Formula	Symmetry	Case	Theory	Remark	Result
O2 Te1	Fdd2	n-type conduction	r²SCAN + SOC	-	peak relaxation-time-normalized power factor at 300 K 7.2 ×10¹⁰ W/(m K² s); peak relaxation-time-normalized power factor at 600 K 23 ×10¹⁰ W/(m K² s); peak relaxation-time-normalized power factor at 900 K 41 ×10¹⁰ W/(m K² s)
F1 O3 Se1 Y1	P21/m	n-type conduction	r²SCAN + SOC	-	peak relaxation-time-normalized power factor at 300 K 7.0 ×10¹⁰ W/(m K² s); peak relaxation-time-normalized power factor at 600 K 18 ×10¹⁰ W/(m K² s); peak relaxation-time-normalized power factor at 900 K 29 ×10¹⁰ W/(m K² s)
Bi1 Sr2	I4/mmm	n-type conduction	HSE06 + SOC	-	peak relaxation-time-normalized power factor at 300 K 4.0 ×10¹⁰ W/(m K² s); peak relaxation-time-normalized power factor at 600 K 7.7 ×10¹⁰ W/(m K² s); peak relaxation-time-normalized power factor at 900 K 17 ×10¹⁰ W/(m K² s)
K1 La1 O3 Pd1	C2/m	n-type conduction	HSE06 + SOC	-	peak relaxation-time-normalized power factor at 300 K 18 ×10¹⁰ W/(m K² s); peak relaxation-time-normalized power factor at 600 K 44 ×10¹⁰ W/(m K² s); peak relaxation-time-normalized power factor at 900 K 69 ×10¹⁰ W/(m K² s)
KHC3O2	P21/c	holes	r²SCAN + SOC	The holes are so heavy that they may hop rather than move in bands, which the calculation assumes	peak relaxation-time-normalized power factor at 300 K 4.2 ×10¹⁰ W/(m K² s); peak relaxation-time-normalized power factor at 600 K 3.1 ×10¹⁰ W/(m K² s); peak relaxation-time-normalized power factor at 900 K 2.3 ×10¹⁰ W/(m K² s)
O8 Sr1 Ti1 V2	C2/m	n-type conduction	HSE06 + SOC	-	peak relaxation-time-normalized power factor at 300 K 6.9 ×10¹⁰ W/(m K² s); peak relaxation-time-normalized power factor at 600 K 14 ×10¹⁰ W/(m K² s); peak relaxation-time-normalized power factor at 900 K 19 ×10¹⁰ W/(m K² s)
Mo1 O4 Zn1	C2/c	n-type conduction	r²SCAN + SOC	-	peak relaxation-time-normalized power factor at 300 K 9.4 ×10¹⁰ W/(m K² s); peak relaxation-time-normalized power factor at 600 K 20 ×10¹⁰ W/(m K² s); peak relaxation-time-normalized power factor at 900 K 27 ×10¹⁰ W/(m K² s)
Ag2 Cd1 I4	I-42m	hole carriers	r²SCAN + SOC	-	peak relaxation-time-normalized power factor at 300 K 7.6 ×10¹⁰ W/(m K² s); peak relaxation-time-normalized power factor at 600 K 22 ×10¹⁰ W/(m K² s); peak relaxation-time-normalized power factor at 900 K 34 ×10¹⁰ W/(m K² s)
Bi2 Pd4 Sb2 Zr3	I-42m	n-type conduction	HSE06 + SOC	-	peak relaxation-time-normalized power factor at 300 K with S at least 100 μV K⁻¹ in absolute value 2.5 ×10¹⁰ W/(m K² s); peak relaxation-time-normalized power factor at 600 K with S at least 100 μV K⁻¹ in absolute value 36 ×10¹⁰ W/(m K² s)
Ga2 Mg1 N4 Sn1	I-42m	hole carriers	r²SCAN + SOC	-	peak relaxation-time-normalized power factor at 300 K 24 ×10¹⁰ W/(m K² s); peak relaxation-time-normalized power factor at 600 K 62 ×10¹⁰ W/(m K² s); peak relaxation-time-normalized power factor at 900 K 96 ×10¹⁰ W/(m K² s)
SrAgP	P63/mmc	electrons	HSE06 + SOC	-	peak relaxation-time-normalized power factor at 300 K 33 ×10¹⁰ W/(m K² s); peak relaxation-time-normalized power factor at 600 K 86 ×10¹⁰ W/(m K² s); peak relaxation-time-normalized power factor at 900 K 130 ×10¹⁰ W/(m K² s)
PbZrO3	R-3	holes	HSE06 + SOC	-	peak relaxation-time-normalized power factor at 300 K 4.2 ×10¹⁰ W/(m K² s); peak relaxation-time-normalized power factor at 600 K 12 ×10¹⁰ W/(m K² s); peak relaxation-time-normalized power factor at 900 K 21 ×10¹⁰ W/(m K² s)
Mg6Sn2Si	Immm	holes	r²SCAN + SOC	The undoped crystal's own electrons and holes change the coefficient by 10 μV/K or more up to 10¹⁸ per cm³ at 300 K, up to 10¹⁹ at 600 K and up to 10²⁰ at 900 K, and the second set's often at heavier doping and lower temperature too. Those values, of which some even have their sign reversed, hang on the gap, and on giving electrons and holes the same relaxation time. r2SCAN usually makes a gap too narrow. HSE06 gives these bands a gap of 0.26 eV	peak relaxation-time-normalized power factor at 300 K 10 ×10¹⁰ W/(m K² s); peak relaxation-time-normalized power factor at 600 K 32 ×10¹⁰ W/(m K² s); peak relaxation-time-normalized power factor at 900 K 59 ×10¹⁰ W/(m K² s)
Bi3SbSe6	P21/m	electrons	HSE06 + SOC	-	peak relaxation-time-normalized power factor at 300 K 6.1 ×10¹⁰ W/(m K² s); peak relaxation-time-normalized power factor at 600 K 11 ×10¹⁰ W/(m K² s); peak relaxation-time-normalized power factor at 900 K 14 ×10¹⁰ W/(m K² s)
Se4 Te1 Ti1	Imma	hole carriers	r²SCAN + SOC	The undoped crystal's own electrons and holes change the coefficient by 10 μV/K or more up to 10¹⁸ per cm³ at 300 K, up to 10¹⁹ at 600 K and up to 10²⁰ at 900 K, and the second set's often at heavier doping and lower temperature too. Those values hang on the gap, and on giving electrons and holes the same relaxation time. r2SCAN usually makes a gap too narrow. HSE06 gives these bands a gap of 0.45 eV	peak relaxation-time-normalized power factor at 300 K with S at least 100 μV K⁻¹ in absolute value 1.4 ×10¹⁰ W/(m K² s); peak relaxation-time-normalized power factor at 600 K with S at least 100 μV K⁻¹ in absolute value 14 ×10¹⁰ W/(m K² s)
Ag1 H4 Mo1 N1 S4	I-4	n-type conduction	r²SCAN + SOC	The undoped crystal's own electrons and holes change the coefficient by 10 μV/K or more up to 10¹⁸ per cm³ at 900 K, and the second set's often at heavier doping and lower temperature too. Those values hang on the gap, and on giving electrons and holes the same relaxation time. r2SCAN usually makes a gap too narrow. HSE06 gives these bands a gap of 2.02 eV	peak relaxation-time-normalized power factor at 300 K with S at least 100 μV K⁻¹ in absolute value 8.7 ×10¹⁰ W/(m K² s)
KAg2SbS4	I-42m	holes	r²SCAN + SOC	The undoped crystal's own electrons and holes change the coefficient by 10 μV/K or more up to 10¹⁹ per cm³ at 900 K, and the second set's often at heavier doping and lower temperature too. Those values hang on the gap, and on giving electrons and holes the same relaxation time. r2SCAN usually makes a gap too narrow. HSE06 gives these bands a gap of 1.28 eV	peak relaxation-time-normalized power factor at 300 K 7.3 ×10¹⁰ W/(m K² s); peak relaxation-time-normalized power factor at 600 K 19 ×10¹⁰ W/(m K² s); peak relaxation-time-normalized power factor at 900 K 29 ×10¹⁰ W/(m K² s)
C1 N2 O2 Tm2	P-3m1	hole carriers	DFT-HSE06	-	peak relaxation-time-normalized power factor at 300 K 19 ×10¹⁰ W/(m K² s); peak relaxation-time-normalized power factor at 600 K 37 ×10¹⁰ W/(m K² s); peak relaxation-time-normalized power factor at 900 K 51 ×10¹⁰ W/(m K² s)
Ag2 Hg1 S3 Se1 Si1	Cm	n-type conduction	r²SCAN + SOC	The undoped crystal's own electrons and holes change the coefficient by 10 μV/K or more up to 10¹⁸ per cm³ at 900 K, and the second set's often at heavier doping and lower temperature too. Those values hang on the gap, and on giving electrons and holes the same relaxation time. r2SCAN usually makes a gap too narrow. HSE06 gives these bands a gap of 1.33 eV	peak relaxation-time-normalized power factor at 300 K with S at least 100 μV K⁻¹ in absolute value 1.7 ×10¹⁰ W/(m K² s); peak relaxation-time-normalized power factor at 600 K with S at least 100 μV K⁻¹ in absolute value 4.8 ×10¹⁰ W/(m K² s); peak relaxation-time-normalized power factor at 900 K with S at least 100 μV K⁻¹ in absolute value 21 ×10¹⁰ W/(m K² s)
Au1 F4 Li1	C2/c	hole carriers	HSE06 + SOC	The holes are so heavy that they may hop rather than move in bands, which the calculation assumes	peak relaxation-time-normalized power factor at 300 K 15 ×10¹⁰ W/(m K² s); peak relaxation-time-normalized power factor at 600 K 16 ×10¹⁰ W/(m K² s); peak relaxation-time-normalized power factor at 900 K 15 ×10¹⁰ W/(m K² s)
Cs2 F6 Ti1	Fm-3m	n-type conduction	HSE06 + SOC	The electrons are so heavy that they may hop rather than move in bands, which the calculation assumes	peak relaxation-time-normalized power factor at 300 K 3.0 ×10¹⁰ W/(m K² s); peak relaxation-time-normalized power factor at 600 K 1.8 ×10¹⁰ W/(m K² s); peak relaxation-time-normalized power factor at 900 K 1.2 ×10¹⁰ W/(m K² s)
K3 Li1 O7 P2	C2221	hole carriers	r²SCAN + SOC	The holes are so heavy that they may hop rather than move in bands, which the calculation assumes	peak relaxation-time-normalized power factor at 300 K 5.7 ×10¹⁰ W/(m K² s); peak relaxation-time-normalized power factor at 600 K 5.4 ×10¹⁰ W/(m K² s); peak relaxation-time-normalized power factor at 900 K 4.6 ×10¹⁰ W/(m K² s)
Ba6 O1 S2 Se3	C2/m	n-type conduction	HSE06 + SOC	-	peak relaxation-time-normalized power factor at 600 K 28 ×10¹⁰ W/(m K² s); peak relaxation-time-normalized power factor at 900 K 49 ×10¹⁰ W/(m K² s)
Cr2 K2 O8 Pb1	R-3m	n-type conduction	r²SCAN + SOC	-	peak relaxation-time-normalized power factor at 300 K 8.1 ×10¹⁰ W/(m K² s); peak relaxation-time-normalized power factor at 600 K 15 ×10¹⁰ W/(m K² s); peak relaxation-time-normalized power factor at 900 K 22 ×10¹⁰ W/(m K² s)